Task: estimate the r2SCAN result for VCo3B2 (P6/mmm).
Answer: conventional cell volume 55.85 Å³, number of formula units Z 1 and volume per atom 9.308 Å³

Q: What does SevenNet-l3i5 (machine-learned potential) give for tetragonal Sr₂HfSe₄ (I4/mmm)?
A: The conventional cell volume is 418.9 Å³ and the number of atoms in the cell is 14.

Task: estimate the B3LYP+SOC result for rhombohedral Na₂CaSnCl₆ (R3).
Answer: conventional cell volume (hexagonal axes) 856.3 Å³ and number of atoms in the cell 30

Task: estimate the MACE-MPA-0 (machine-learned potential) result for hexagonal Hf₃Sb₂S₃ (P6̄2m).
Answer: conventional cell volume (8 atoms) 179.7 Å³ and volume per atom 22.46 Å³